First-principles data

## layered hexagonal MgMoN2, +3% biaxial strain in the (0001) plane, other dimensions held
GW (G₀W₀@PBEsol) results
theoretical band gap E_g: 0.78 eV

## BaYLiSe3 (Cmcm)
HSE06 results
theoretical band gap E_g: 2.34 eV